DFT results

PET-OMAD-S (machine-learned potential) run on YAgCd (C2/m) finished: volume of the conventional unit cell = 264.9 Å³, number of formula units Z = 4, volume per atom = 22.07 Å³
revTPSS run on Lu3As2S (P-3m1) (remark: doubtful: the cell may not be fully relaxed) finished: volume of the unit cell = 115.7 Å³, number of formula units Z = 1